First-principles data

- BaCuGaSn2 in I4mm: optB86b-vdW unit-cell volume 246.5 Å³, number of formula units Z 2
- In2Sb2Se3Te3 in Imm2: r2SCAN meta-GGA unit-cell volume 574.0 Å³, number of atoms in the cell 20